Simulation summary

compound, space group, method, result
CrLa2MgO6, P-1, HSE06, calculated minimum direct energy gap 2.18 eV
In2P4SnZn, I-42m, HSE06, calculated minimum direct energy gap 1.46 eV; calculated band gap including spin-orbit coupling 1.43 eV
AuCl6InRb, C2, HSE06, calculated minimum direct energy gap 1.85 eV; calculated band gap including spin-orbit coupling 1.71 eV